Within DFT (r2SCAN), YbPdPb (P-62m) is found to have a reflectance trough wavelength of 400 nm and a reflectivity at the dip of 42 %.

Within DFT (r2SCAN), wurtzite-stannite Cu2MgSiS4 (temp. 300 K) is found to have a third-order anharmonic force in classically sampled thermal configurations as a percent of the harmonic force of 20, a percentage of the inverse lifetime of heat-carrying phonons due to four-phonon collisions of 13 and a percentage of lattice thermal conductivity from wave-like tunnelling of 4.

Within r²SCAN+rVV10 with HSE06 band edges, IrO2 (110) [P4_2/mnm]/ZrS2 (0001) [P-3m1] (remark: this method failed a lab check: a barrier's change between two metals on one substrate) is found to have an electron injection barrier of 0.20 eV and a hole injection barrier of 1.47 eV.

Within DFT (r2SCAN), SrCaCu4Ge2 (P-6m2) is found to have a mean atomic volume of 19.4 Å^3/atom.

Within DFT (r2SCAN), Ba3Au4Zn7 (C2/m) is found to have a mean atomic volume of 23.0 Å^3/atom.

K3CrPu2Se6 (C2/m) was studied in r²SCAN+rVV10, where its n(K 3p) per atom summed over filled states equals 6.0, its mean energy of the filled potassium 3p states measured from the valence band edge equals -14.43 eV, its n(Cr 3d) per atom summed over filled states equals 4.6, its mean energy of the filled chromium 3d states measured from the valence band edge equals -2.65 eV, its n(Pu 6d) per atom summed over filled states equals 2.0 and its n(Pu 5f) per atom summed over filled states equals 5.3.

H_{i} in corundum (Al2O3) was studied in DFT (r2SCAN), where its metastable (0/+1) thermodynamic transition level above the valence band edge equals 5.10 eV and its metastable (-1/0) thermodynamic transition level above the valence band edge equals 4.18 eV.

Within DFT (r2SCAN), Li2PuO4 (Pnma) is found to have a spontaneous magnetization of 0.29 T.

In experiments on Ag2HgSnS4 (Pmn21), the band gap is 1.32 eV (wurtzite-stannite). Within HSE06+D3, Ag2HgSnS4 (Pmn2_1) is found to have a calculated band gap of 1.12 eV.

Within r²SCAN+rVV10 shifted to the HSE06 gap, InPuBr4 (C2/c) is found to have a n(0) of 1.97, an ε∞ of 3.88, a real part of the complex refractive index at 589 nm of 2.04, a Δn (long-wavelength limit) of 0.045, a birefringence at a wavelength of 589 nm of 0.054 and a photon energy hν at the 1 per micron onset of direct absorption of 2.72 eV.

Ba2CaSi4B2O14 (I-42m) (at 300 K) was studied in DFT (r2SCAN), where its median vg (heat carriers) equals 2.5 km/s.

Within r²SCAN+rVV10, Ba2GdAg5Se6 (C2/m) is found to have a hole effective mass along the b axis of 0.39 m_e, a hole eff. mass (21° from [10−1]) of 1.1 m_e and a hole eff. mass (9° from [101]) of 2.1 m_e.